{"formula": "VRu2Zn", "sg": "P4/mmm", "case": "-0.5% axial strain in the [110] direction", "xc": "hybrid DFT (HSE06)", "average volume per atom [Å^3/atom]": 13.2}